BaAl₂ZrO₆ in Imm2, orthorhombic; DFT (PBE); volume of the conventional unit cell (Z = 2): 225.7 Å³